r2SCAN+rVV10 run on PbS (Pnma), neutral S vacancy finished: change of the net moment by a vacancy = 0.00 μB